DFT results

- hafnon (hafnium silicate), vacancy–H complex (Vac_Hf–H_i): PBE0 (remark: v_Hf–H_i(-5) may not be converged; v_Hf(-4) may not be converged) binding energy (positive if they attract) (v_Hf(-4) + H_i(-1) → v_Hf–H_i(-5)) -0.92 eV